Calculated properties

Within LDA, AlIrRhW (I4/mmm, tetragonal) is found to have a unit-cell volume of 219.7 Å³ and a number of atoms in the cell of 16.
Within r2SCAN, Bi2BrO4Tm (P4/mmm, tetragonal) is found to have a unit-cell volume (8 atoms) of 136.7 Å³.
As2GaIn2P (Imm2, orthorhombic) was studied in PBEsol, where its unit-cell volume (12 atoms) equals 304.1 Å³.
Within PBEsol, HfZr (P-6m2) is found to have a unit-cell volume of 44.02 Å³ and a number of formula units Z of 1.
Within PBEsol, C4NbZr3 (Cmmm, orthorhombic) is found to have a unit-cell volume of 195.8 Å³ and a number of formula units Z of 2.
delafossite CuO2Sm was studied in r²SCAN+rVV10, where its unit-cell volume (hexagonal axes) equals 196.6 Å³ and its number of atoms in the cell equals 12.
Within r²SCAN+rVV10, TaNi (Pmma) is found to have a unit-cell volume (4 atoms) of 55.68 Å³.
Al3InO6 (R3, rhombohedral) was studied in PBE, where its unit-cell volume (hexagonal axes) equals 292.0 Å³ and its number of atoms in the cell equals 30.
Within r²SCAN+rVV10, NbS3V (P-1, triclinic) is found to have a unit-cell volume of 692.4 Å³, a number of formula units Z of 8 and a volume per atom of 17.31 Å³.
Within r²SCAN+rVV10, Cl3HfK5Te3 (P2_1/m, monoclinic) is found to have a unit-cell volume (24 atoms) of 790.1 Å³.
C16H12AgClN2O4S (P-1, triclinic) was studied in r²SCAN+rVV10, where its unit-cell volume equals 798.5 Å³, its number of formula units Z equals 2 and its volume per atom equals 10.79 Å³.
CoO3Sr (I4/mmm, tetragonal) was studied in r²SCAN+U, where its unit-cell volume (20 atoms) equals 226.8 Å³.
LaLuO24P4S2Ta2 (P1, triclinic) was studied in HSE06, where its unit-cell volume (34 atoms) equals 530.4 Å³ and its volume per atom equals 15.60 Å³.
AgGdS2 (I4_1md, tetragonal) was studied in PBEsol, where its unit-cell volume (16 atoms) equals 343.3 Å³ and its volume per atom equals 21.45 Å³.
FIrS (R3m, rhombohedral) was studied in vdW-DF3-opt1, where its unit-cell volume (hexagonal axes) equals 142.1 Å³, its number of atoms in the cell equals 9 and its volume per atom equals 15.79 Å³.
RbCu3Se2 (C2) was studied in HSE06, where its unit-cell volume equals 510.2 Å³ and its number of formula units Z equals 4.